Within r2SCAN meta-GGA, a dilute Co solute in L10 FePt (remark: it replaces Fe) is found to have an enthalpy of solution at saturation of -0.01 eV, a solute-induced volume change of -0.5 Å³ per solute atom and an impurity moment μ_imp of 2.2 Bohr magnetons.

Dilute Zr_Ta in BTa (Cmcm) was studied in r2SCAN meta-GGA, where its enthalpy of solution at saturation equals 0.14 eV and its solute-induced volume change equals 3.6 Å³ per solute atom.

A dilute Nb solute in B20 CoSi (P2_13) was studied in r2SCAN meta-GGA (remark: it replaces Si), where its enthalpy of solution at saturation equals 1.88 eV and its solute-induced volume change equals 8.5 Å³ per solute atom.

Within r2SCAN meta-GGA, a dilute Mn solute in Al7CoCu2 (P4/mnc) (remark: it replaces Co) is found to have an enthalpy of solution at saturation of 0.33 eV and a solute-induced volume change of 3.2 Å³ per solute atom.